First-principles data

* D022 vanadium trialuminide, at 12 GPa: r²SCAN relative volume variation -7.486 %
* Ga (gallium) (space group Cmce, #64), at 10 GPa: PBEsol relative volume variation -11.47 %